Simulation summary

Compound & Space group & System & Method & Remark & Result \\
\hline
FrEuCl3 & I4/mcm & - & r²SCAN+rVV10 & - & Eu spin moment magnitude (with SOC) 6.82 Bohr magnetons; total spin magnetic moment with spin-orbit coupling 6.98 μB per formula unit \\
orthorhombic Ag$_5$VS$_4$F$_2$ & No. 38 & valence-band holes & r²SCAN + SOC & The undoped crystal's own electrons and holes change the coefficient by 10 μV/K or more up to 10¹⁹ per cm³ at 600 K and up to 10²⁰ at 900 K, and the second set's often at heavier doping and lower temperature too. Those values hang on the gap, and on giving electrons and holes the same relaxation time. r2SCAN usually makes a gap too narrow. HSE06 gives these bands a gap of 1.10 eV & absolute Seebeck coefficient S(T = 900 K) at doping level N = 1e+18 cm⁻³ 30 uV/K; absolute Seebeck coefficient S(T = 900 K) at doping level N = 1e+19 cm⁻³ 107 uV/K; absolute Seebeck coefficient S(T = 900 K) at doping level N = 1e+20 cm⁻³ 323 uV/K; absolute Seebeck coefficient S(T = 900 K) at doping level N = 1e+21 cm⁻³ 175 uV/K \\
rock-salt NaF & - & valence-band holes & r²SCAN + SOC & The holes are so heavy that they may hop rather than move in bands, which the calculation assumes & absolute Seebeck coefficient S(T = 300 K) at doping level N = 1e+18 cm⁻³ 792 uV/K; absolute Seebeck coefficient S(T = 300 K) at doping level N = 1e+19 cm⁻³ 594 uV/K; absolute Seebeck coefficient S(T = 300 K) at doping level N = 1e+20 cm⁻³ 398 uV/K; absolute Seebeck coefficient S(T = 300 K) at doping level N = 1e+21 cm⁻³ 216 uV/K \\
trigonal Bi$_3$TiAl$_2$O$_9$ & No. 164 & - & MACE-MPA-0 (machine-learned potential) & - & formation energy per atom -2.2 eV per atom \\